Simulation summary

When tetragonal ordered BaTe0.25Se0.75 in I4/mmm is calculated with r²SCAN+rVV10 shifted to the HSE06 gap, the theoretical E_onset − Eg is 0.19 eV, the threshold energy for direct absorption of 10 per micrometer is 3.12 eV, the α at 589 nm (direct transitions only) is 0.00 per μm and the maximum theoretical PV efficiency for a 0.5-micrometer-thick absorber (direct absorption only) is 7.1 %.